At the r2SCAN+D4 level, the mercury iodide HgI2 in C2/m shows a density of 6.07 g/cm^3. When HgI2 (α, tetragonal, P42/nmc) is measured, the density is 6.4 g/cm³. According to r2SCAN, the nickel beryllium hydride Ni6Be2H3 in P4/mmm has a density of 7.51 g/cm^3, a decomposition energy (negative if stable) of 8 meV atom⁻¹, a cohesive energy of the solid of 4.03 eV atom⁻¹ and a density of states at the Fermi energy of 0.40 per eV per atom.